Calculated properties

At the HSE06 level, As on Si's site next to C on Si's site in alpha-quartz SiO2 in P3221 (remark: the host may rearrange around As_Si–C_Si(-1); some electrons of C_Si(-2) may be the host's own; the host may rearrange around C_Si(-2)) shows an association energy for Fermi level at the conduction band minimum (isolated defects minus complex) of 1.14 eV. According to r²SCAN, Cu2AuIn in #59 has a lightness in the CIE L*a*b* color space of 81, an a* coordinate in CIELAB color space of 13, a yellowness (b*) of 6 and a metric chroma C*ab of 14. According to r2SCAN shifted to the HSE06 gap, LaC2AtO6 in C2/c has a long-wavelength refractive index of 1.87, an optical permittivity ε_opt of 3.48, an index of refraction n for 589 nm light of 1.91, a birefringence Δn at long wavelengths of 0.260, a double refraction for 589 nm light of 0.292 and a Vd of 29. According to r2SCAN+U, Bi2FeSnO6 in #14 has a Fe-site μ_spin magnitude (incl. SOC) of 3.45 Bohr magnetons.